Computed values

SmTlSe2 (space group R-3m)
functional: r2SCAN+rVV10
mean phonon frequency (Tl): 44 cm-1
mean phonon frequency (Sm): 105 cm-1
mean phonon frequency (Se): 126 cm-1

calcium selenite (CaSeO3) (space group P21/c)
functional: r2SCAN meta-GGA
mean phonon frequency (Ca): 205 cm-1
mean phonon frequency (Se): 266 cm-1
mean phonon frequency (O): 416 cm-1

SnBr2 (space group P63/m)
functional: r2SCAN+rVV10
mean phonon frequency (Sn): 76 cm-1
mean phonon frequency (Br): 94 cm-1

PS2F (space group Pnna)
functional: r2SCAN+rVV10
mean phonon frequency (P): 420 cm-1
mean phonon frequency (S): 268 cm-1
mean phonon frequency (F): 331 cm-1

BeMgTe2 (space group I-42d)
functional: r2SCAN+rVV10
mean phonon frequency (Mg): 234 cm-1
mean phonon frequency (Be): 409 cm-1
mean phonon frequency (Te): 106 cm-1

In2F3 (space group C2/m)
functional: r2SCAN meta-GGA
mean phonon frequency (In): 111 cm-1
mean phonon frequency (F): 230 cm-1

beta-Pd3Mg (space group Pm-3m)
functional: r2SCAN meta-GGA
mean phonon frequency (Mg): 234 cm-1
mean phonon frequency (Pd): 131 cm-1

La2B4O9 (space group P-1)
functional: r2SCAN meta-GGA
mean phonon frequency (La): 141 cm-1
mean phonon frequency (B): 843 cm-1
mean phonon frequency (O): 536 cm-1

La3Fe2O10 (space group C2/m)
functional: r2SCAN+U
mean phonon frequency (La): 111 cm-1
mean phonon frequency (Fe): 298 cm-1
mean phonon frequency (O): 385 cm-1

MgTlRbF4 (space group I4mm)
functional: r2SCAN meta-GGA
mean phonon frequency (Rb): 91 cm-1
mean phonon frequency (Tl): 52 cm-1
mean phonon frequency (Mg): 342 cm-1
mean phonon frequency (F): 240 cm-1

Ca4SbAsO (space group I4mm)
functional: r2SCAN meta-GGA
mean phonon frequency (Ca): 177 cm-1
mean phonon frequency (Sb): 103 cm-1
mean phonon frequency (As): 126 cm-1
mean phonon frequency (O): 347 cm-1

Pd10Mg5Si16 (space group F-43m)
functional: r2SCAN meta-GGA
mean phonon frequency: 230 cm-1
Debye temperature of the mean phonon frequency: 442 K
widest phonon gap: 57 cm-1
zero point energy: 42.8 meV/atom
isochoric specific heat at 298 K: 0.420 J/(g K)

NbMnBa2O6 (space group C2/c)
functional: r2SCAN+U
mean phonon frequency (Ba): 113 cm-1
mean phonon frequency (Mn): 262 cm-1
mean phonon frequency (Nb): 252 cm-1
mean phonon frequency (O): 384 cm-1

LaOTeSe2 (space group P4/nmm)
functional: r2SCAN meta-GGA
mean phonon frequency (La): 130 cm-1
mean phonon frequency (O): 351 cm-1
mean phonon frequency (Te): 106 cm-1
mean phonon frequency (Se): 116 cm-1

SrGa3B4O12 (space group R32)
functional: r2SCAN meta-GGA
mean phonon frequency: 507 cm-1
Debye temperature of the mean phonon frequency: 973 K
widest phonon gap: 159 cm-1
zero point energy: 94.4 meV/atom
isochoric specific heat at 298 K: 0.606 J/(g K)

Cr2Y2O7 (space group I41/a)
functional: r2SCAN+U
mean phonon frequency (Y): 162 cm-1
mean phonon frequency (Cr): 296 cm-1
mean phonon frequency (O): 432 cm-1